Within PBEsol+D3, Tl<sub>2</sub>HgSe<sub>2</sub> (Pbam, orthorhombic) is found to have a directional harmonic mean hole mass ⟨1/m<sub>h</sub>*⟩⁻¹ of 1.692 m0.
Ba<sub>3</sub>OS<sub>2</sub> (P-3m1, trigonal) was studied in MS0, where its directional harmonic mean hole mass ⟨1/m<sub>h</sub>*⟩⁻¹ equals 0.730 m0.
Within mBEEF, NaLiSc2Te4 (I-4) (remark: doubtful) is found to have a directional harmonic mean hole mass ⟨1/m<sub>h</sub>*⟩⁻¹ of 2.840 m0.
Within mBJ, Ca2GeSe4 (Cmmm) is found to have a directional harmonic mean hole mass ⟨1/m<sub>h</sub>*⟩⁻¹ of 0.473 m0 and a median optical transition energy of 5.484 eV.
Within r2SCAN, LaY<sub>2</sub>Sc<sub>3</sub>O<sub>9</sub> (Cm, monoclinic) (constrained to the LaY<sub>2</sub>Lu<sub>3</sub>O<sub>9</sub> lattice) (remark: doubtful) is found to have a directional harmonic mean hole mass ⟨1/m<sub>h</sub>*⟩⁻¹ of 3.701 m0.
Sr<sub>2</sub>Ca<sub>3</sub>Bi<sub>2</sub>O<sub>2</sub> (P-4m2, tetragonal) was studied in optB86b-vdW, where its directional harmonic mean hole mass ⟨1/m<sub>h</sub>*⟩⁻¹ equals 0.186 m0 and its energy of mixing ΔE<sub>mix</sub> (reference states: Sr<sub>5</sub>Bi<sub>2</sub>O<sub>2</sub> and Ca<sub>5</sub>Bi<sub>2</sub>O<sub>2</sub>, both in space group P4/mmm) equals 13.06 meV/atom.
AgCN (P6mm, hexagonal) was studied in PBEsol+D3(BJ) (remark: doubtful: it relaxed to a cell whose proportions differ from the given one's by over 8%), where its directional harmonic mean hole mass ⟨1/m<sub>h</sub>*⟩⁻¹ equals 1.242 m0, its single-crystal elastic constant C11 equals 34.21 GPa, its single-crystal elastic constant C12 equals 10.94 GPa, its single-crystal elastic constant C13 equals 6.39 GPa and its single-crystal elastic constant C33 equals 609.6 GPa.
SnMg<sub>2</sub>F<sub>6</sub> (P-62m, hexagonal) was studied in SCAN, where its directional harmonic mean hole mass ⟨1/m<sub>h</sub>*⟩⁻¹ equals 2.999 m0.
C<sub>10</sub>H<sub>14</sub>O<sub>4</sub>Pt (P-1, triclinic) (4 GPa) was studied in r2SCAN+D3(BJ) (remark: doubtful), where its directional harmonic mean hole mass ⟨1/m<sub>h</sub>*⟩⁻¹ equals 1.472 m0.
Cu<sub>2</sub>CoAlO<sub>4</sub> (P-3m1, trigonal) was studied in MS-PBEl, where its directional harmonic mean hole mass ⟨1/m<sub>h</sub>*⟩⁻¹ equals 6.152 m0.
Within rev-vdW-DF2, C<sub>10</sub>H<sub>8</sub>I<sub>2</sub>N<sub>2</sub>Pt (C2/c, monoclinic) (4 GPa) (remark: doubtful) is found to have a directional harmonic mean hole mass ⟨1/m<sub>h</sub>*⟩⁻¹ of 2.190 m0.
LaFBr<sub>2</sub> (R3m, rhombohedral) was studied in r2SCAN, where its directional harmonic mean hole mass ⟨1/m<sub>h</sub>*⟩⁻¹ equals 1.118 m0.